DFT results

crystal, symmetry, method, cell volume (hexagonal axes) [Å³], number of atoms in the cell, volume per atom [Å³]
Hg4ZnSe5, R3m, PBE, 876.9, 30, 29.23
MgTa2C, R3m, r2SCAN, 187.8, 12, 15.65